| Formula | Symmetry | Method | Result |
|---|---|---|---|
| Cs$_2$PtF$_6$ | Fm$\bar{3}$m, no. 225 | vdW-DF2 | volume of the conventional unit cell 763.2 Å³; number of atoms in the cell 36; volume per atom 21.20 Å³ |
| SrTeO$_3$ | P1, no. 1 | BEEF-vdW | unit-cell volume 185.5 Å³; number of atoms in the cell 10; volume per atom 18.55 Å³ |
| RaSrCaFeO6 | F-43m | OFR2 | unit cell volume (40 atoms) 544.9 Å³ |
| TaN | P$\bar{6}$2m, no. 189 | optB86b-vdW | volume of the unit cell 68.52 Å³; number of atoms in the cell 6 |
| Rb$_8$Pt$_3$O$_8$ | C2/m, no. 12 | r2SCAN+rVV10 | unit cell volume (Z = 2) 888.4 Å³ |
| YPd$_3$Zn$_2$ | P6$_3$/mmc, no. 194 | DFT-r2SCAN | unit cell volume 202.6 Å³; number of atoms in the cell 12 |
| Sr$_3$Mg$_7$Au$_4$ | C2/m, no. 12 | DFT-r2SCAN | unit cell volume 685.4 Å³; number of atoms in the cell 28 |
| Cd$_2$Zn$_2$STe$_3$ | Pm, no. 6 | Stillinger-Weber (force field) | cell volume 227.8 Å³; number of atoms in the cell 8; volume per atom 28.48 Å³ |